{"formula": "Sn₅Te₆", "sg": "R3̄m, No. 166", "xc": "r²SCAN+rVV10", "magnetic moment per formula unit [μB]": 0.00}
{"formula": "Mo₃ReO₁₂", "sg": "P31m, No. 157", "xc": "r²SCAN+U", "magnetic moment per formula unit [μB]": 0.00}
{"formula": "ZrTe", "sg": "P3̄m1, No. 164", "xc": "r2SCAN", "magnetic moment per formula unit [μB]": 0.00}
{"formula": "Sr₇LaTi₆V₂N₁₆", "sg": "P4mm, No. 99", "xc": "r2SCAN", "remark": "the magnetic order is undecided", "magnetic moment per formula unit [μB]": 1.85}